Computed values

Formula, Symmetry, Case, Method, Area fraction of the dominant facet family in the Wulff shape [%], Flatness of the Wulff construction
As3 C10 Ge3 Ta6 V8, "Pm, No. 6", face: (1 1 1), DFT (r2SCAN), 71, 4.04